compound & symmetry & system & theory & remark & result \\
\hline
B2AsSb & R3m & - & DFT (PBEsol) & - & calculated band gap E$_{g}$ 0.61 eV \\
Y$_{3}$Au$_{2}$Zn$_{4}$ & #12 & - & r2SCAN meta-GGA & - & real part of the relative permittivity at 633 nm -8.5; ε$_{2}$ at 633 nm 11 \\
junction between InGaSb (In fraction 0.375) and InAlSb (In fraction 0.25), (110) orientation, at the in-plane lattice constant of In$_{0.25}$Al$_{0.75}$Sb & - & - & HSE06 + SOC & - & barrier height for electrons going from the first layer to the second layer 0.790 eV; barrier height for holes going from the first layer to the second layer 0.353 eV; calculated band gap E$_{g}$ of the first layer 0.271 eV; calculated band gap E$_{g}$ of the second layer 1.415 eV \\
SrO$_{2}$ & #139 & negative charge carriers (e⁻) & r2SCAN + SOC & - & thermoelectric power (TEP) at 300 K with doping of 1e+18 per cubic centimetre -450 μV/K; thermoelectric power (TEP) at 300 K with doping of 1e+19 per cubic centimetre -256 μV/K; thermoelectric power (TEP) at 300 K with doping of 1e+20 per cubic centimetre -96 μV/K; thermoelectric power (TEP) at 300 K with doping of 1e+21 per cubic centimetre -92 μV/K \\
KMoO$_{3}$F & #11 & - & r2SCAN meta-GGA & - & volume 15.9 Å3/atom \\
LaScIn$_{2}$ & #123 & - & r2SCAN meta-GGA & - & Sc quadrupolar coupling magnitude 4.18 MHz; highest-frequency Sc NQR line 0.896 MHz \\
K$_{6}$CuF$_{12}$ & #148 & - & r2SCAN shifted to the HSE06 gap & - & direct absorption onset at α = 1 μm⁻¹ 3.75 eV; calculated absorption onset energy minus bandgap 0.73 eV; direct absorption onset at α = 10 μm⁻¹ 5.00 eV; direct-transition absorption coefficient α(589 nm) 0.00 per μm; ideal solar cell efficiency for a 0.5 μm thick absorber with direct absorption only 0.9 % \\
HgTl$_{2}$PbBr$_{4}$ & #12 & (100) plane strained biaxially by -1.5%, remaining dimensions unchanged & WC & - & hole effective mass (harmonic mean over directions) 0.437 m0 \\
CuNb2O6 & Pbcn & - & Boltzmann equation in r2SCAN+U & - & κ$_{C}$/(κ$_{P}$ + κ$_{C}$) at T = 300 K (r2SCAN+U phonon BTE) 14.39 %; mean fractional phonon linewidth ⟨Γ/ω⟩ at T = 300 K from r²SCAN+U 2.0 % \\
AgSnSeF & P4/nmm & - & r2SCAN + SOC & The undoped crystal's own electrons and holes change the coefficient by 10 μV/K or more up to 10¹⁸ per cm³ at 900 K, and the second set's often at heavier doping and lower temperature too. Those values hang on the gap, and on giving electrons and holes the same relaxation time. r2SCAN usually makes a gap too narrow. HSE06 gives these bands a gap of 1.60 eV & Seebeck coefficient S of the undoped material at 600 K -60 μV/K; Seebeck coefficient S of the undoped material at 900 K -63 μV/K \\
InAsO$_{3}$ & #62 & - & r2SCAN meta-GGA & - & theoretical density 6.30 g cm⁻³; formation energy ΔE$_{cp}$ relative to the most competing phases 43 meV/atom; cohesive energy per atom 4.27 eV atom⁻¹ \\
HfRh0.5Co0.5 & Pm-3m & random alloy & r2SCAN meta-GGA & - & average hafnium–rhodium nearest-neighbour (NN) separation 2.80 angstrom; average hafnium–cobalt nearest-neighbour (NN) separation 2.77 angstrom \\
Bi$_{3}$InS$_{6}$ & #160 & - & r2SCAN+rVV10 & - & CBM effective mass 0.26 m0 \\
Cs3MoO4 & P21/m & temperature: 300 & Boltzmann equation in r2SCAN+U & - & r2SCAN+U BTE mode-averaged phonon linewidth normalized by frequency at 300 K 22.16 % \\
CrRh$_{3}$ & #221 & under biaxial strain of -2% in the (001) plane & DFT-LDA & - & DOS within ~0.2 eV of E$_{F}$ 0.878 states/eV per atom; average electron speed at the Fermi level 4.966 10⁵ m/s; spin polarization near the Fermi level 38.48 %; largest local spin magnetic moment μ$_{spin}$ 1.288 μB; magnetocrystalline anisotropy energy (positive for an easy axis) 0.000 meV/atom; MAE per unit volume (positive for easy-axis anisotropy) 0.002 MJ/m³ \\
KTlB$_{2}$Br$_{8}$ & #148 & - & r2SCAN+rVV10 & - & 3p orbital population per K atom (occupied states) 6.0; band center ε_3p − E$_{VBM}$ of occupied K states -12.25 eV; 6s orbital population per Tl atom (occupied states) 2.0; band center ε_6s − E$_{VBM}$ of occupied Tl states -3.08 eV; 6p orbital population per Tl atom (occupied states) 0.7; 2p orbital population per B atom (occupied states) 2.2 \\